Calculated properties

Within r2SCAN0, K3B6O10Br in R3m, no. 160 is found to have a cell volume (hexagonal axes) of 774.0 Å³ and a number of formula units Z of 3.
Within Tersoff (force field), Ge in C2/m, no. 12 is found to have a cell volume of 383.4 Å³ and a number of atoms in the cell of 16.
ZrSSe in P3m1, no. 156 was studied in PET-MAD-S 1.6+D3(BJ) (machine-learned potential), where its cell volume (3 atoms) equals 72.22 Å³ and its volume per atom equals 24.07 Å³.
Within DFT (LDA), Ag2CuIn in Pmmm, no. 47 is found to have a cell volume of 63.89 Å³ and a number of formula units Z of 1.
Within DFT-PBEsol, TiCoAl5 in P4/mmm, no. 123 is found to have a cell volume of 104.9 Å³, a number of atoms in the cell of 7 and a volume per atom of 14.98 Å³.
B2 RhY was studied in DFT-PBEsol, where its cell volume (Z = 1) equals 38.67 Å³.
Within DFT-r2SCAN, MgCd2MoO6 in C2/m is found to have a cell volume of 229.0 Å³ and a number of formula units Z of 2.
Within DFT-HSE06, Y2CoGe3 in Cm is found to have a cell volume of 227.2 Å³ and a number of atoms in the cell of 12.
V4Os3Si in Im-3m, no. 229 was studied in DFT-r2SCAN, where its cell volume (16 atoms) equals 216.6 Å³.
Within DFT-HSE06, Cu2Si in Immm, no. 71 is found to have a cell volume (6 atoms) of 74.04 Å³.
Within SCAN, LaBaAlTiO6 in F-43m is found to have a cell volume of 471.2 Å³ and a number of atoms in the cell of 40.
Within r2SCAN+rVV10, NaGe3SbTe5 in R3m, no. 160 is found to have a cell volume (hexagonal axes, 30 atoms) of 855.0 Å³.
V2CN in P-6m2, no. 187 was studied in DFT-r2SCAN, where its cell volume (Z = 1) equals 40.72 Å³.
purple plague (AuAl2) was studied in DFT-r2SCAN, where its cell volume (12 atoms) equals 218.3 Å³.
Within DFT-r2SCAN, HfTi3Ta in P-1, no. 2 is found to have a cell volume (10 atoms) of 185.8 Å³.
K2NaAlO3 in Cmme, no. 67 was studied in DFT-r2SCAN, where its cell volume equals 424.8 Å³ and its number of formula units Z equals 4.